Computed values

When SrAg<sub>2</sub>In<sub>2</sub> (space group No. 139) is calculated with r²SCAN, the ΔE<sub>f</sub> is -0.3 eV/atom.
When MnPt<sub>4</sub>Li<sub>3</sub> (space group No. 47) is calculated with GGA-PBEsol, the ΔE<sub>f</sub> is -0.4 eV/atom.
When Ca<sub>4</sub>Cd<sub>4</sub>SiGe<sub>3</sub> (space group No. 107) is calculated with PET-OMat-S (machine-learned potential), the ΔE<sub>f</sub> is -0.4 eV/atom.
We ran r²SCAN on ZrCu3S4 (space group P-43m) and found that its ΔE<sub>f</sub> is -0.7 eV/atom.